Calculations on PtAl3 (space group Cmcm) with DFT (r2SCAN) yield an abs. cross section per particle volume (small sphere in water, 400–700 nm) of 12 μm²/μm³ and an abs. cross section per particle volume (small sphere in water, 700–1350 nm) of 4.1 μm²/μm³.

With DFT (r2SCAN), we obtain for SrMg2PtZn (space group #107) an abs. cross section per particle volume (small sphere in water, 400–700 nm) of 28 μm²/μm³ and an abs. cross section per particle volume (small sphere in water, 700–1350 nm) of 4.3 μm²/μm³.

With DFT (r2SCAN), we obtain for Ca2Ir4CuGe3 (space group #115) an abs. cross section per particle volume (small sphere in water, 400–700 nm) of 18 μm²/μm³ and an abs. cross section per particle volume (small sphere in water, 700–1350 nm) of 5.0 μm²/μm³.

Calculations on YRuRh (space group #74) with DFT (r2SCAN) yield an abs. cross section per particle volume (small sphere in water, 400–700 nm) of 12 μm²/μm³ and an abs. cross section per particle volume (small sphere in water, 700–1350 nm) of 3.0 μm²/μm³.